Calculated properties

Within r²SCAN, Hf2AuAl2 (P4/mbm) is found to have an average QTAIM charge of Hf of 1.21 e and an average QTAIM charge of Au of -2.88 e.
intermetallic HfRhIn5 (P4/mmm) was studied in r²SCAN, where its average QTAIM charge of Hf equals 1.19 e, its average QTAIM charge of Rh equals -0.94 e and its average QTAIM charge of In equals -0.05 e.
Within r²SCAN, intermetallic Rh5AuAl4 (P4/mmm) is found to have an average QTAIM charge of Rh of -1.65 e, an average QTAIM charge of Au of -0.21 e and an average QTAIM charge of Al of 2.11 e.
Within r²SCAN+rVV10, C12H8Br2N4Ni (Fdd2) is found to have an average QTAIM charge of Ni of 1.06 e, an average QTAIM charge of C of 0.36 e, an average QTAIM charge of N of -1.29 e, an average QTAIM charge of H of 0.12 e and an average QTAIM charge of Br of -0.57 e.
intermetallic La5MgAg4 (P4/mmm) was studied in r²SCAN, where its average QTAIM charge of La equals 1.19 e, its average QTAIM charge of Mg equals -0.51 e and its average QTAIM charge of Ag equals -1.35 e.
Within r²SCAN, intermetallic Y8NiZn2 (C2/m) is found to have an average QTAIM charge of Y of 1.01 e, an average QTAIM charge of Ni of -3.03 e and an average QTAIM charge of Zn of -2.53 e.
Within r²SCAN+rVV10, AgTl2SbBr6 (P2_1/c) is found to have an average QTAIM charge of Tl of 0.71 e, an average QTAIM charge of Ag of 0.55 e, an average QTAIM charge of Sb of 1.40 e and an average QTAIM charge of Br of -0.56 e.
Within r²SCAN, Zr5Si4 (P41212) is found to have an average QTAIM charge of Zr of 1.31 e and an average QTAIM charge of Si of -1.63 e.
AgCeTeS (R-3m) was studied in r²SCAN+rVV10, where its average QTAIM charge of Ag equals 0.19 e, its average QTAIM charge of Ce equals 1.82 e, its average QTAIM charge of Te equals -0.78 e and its average QTAIM charge of S equals -1.23 e.
Within r²SCAN, Sr2ZnAl3 (Cm) is found to have an average QTAIM charge of Sr of 1.28 e, an average QTAIM charge of Zn of -0.97 e and an average QTAIM charge of Al of -0.53 e.
Within r²SCAN+U, CoLa2GeO6 (P2_1/c) is found to have an average QTAIM charge of La of 2.16 e, an average QTAIM charge of Co of 1.40 e, an average QTAIM charge of Ge of 2.51 e and an average QTAIM charge of O of -1.37 e.
Within r²SCAN, Co2FeGe (cobalt iron germanide) (P4/mmm) is found to have an average QTAIM charge of Co of -0.17 e, an average QTAIM charge of Fe of 0.38 e and an average QTAIM charge of Ge of -0.03 e.
Ti2Pt2GaSb (titanium platinum gallium antimonide) (I-42d) was studied in r²SCAN, where its average QTAIM charge of Ti equals 1.56 e, its average QTAIM charge of Pt equals -1.78 e, its average QTAIM charge of Ga equals 0.35 e and its average QTAIM charge of Sb equals 0.10 e.
KCo5Se8 (potassium cobalt selenide) (C2/m) was studied in r²SCAN, where its average QTAIM charge of K equals 0.82 e, its average QTAIM charge of Co equals 0.60 e and its average QTAIM charge of Se equals -0.48 e.
CsTlVCl6 (cesium thallium vanadium chloride) (C2) was studied in r²SCAN+U+rVV10, where its average QTAIM charge of Cs equals 0.89 e, its average QTAIM charge of Tl equals 0.78 e, its average QTAIM charge of V equals 1.94 e and its average QTAIM charge of Cl equals -0.60 e.
intermetallic CrMnGa (I4mm) was studied in r²SCAN, where its average QTAIM charge of Cr equals 0.39 e, its average QTAIM charge of Mn equals 0.13 e and its average QTAIM charge of Ga equals -0.52 e.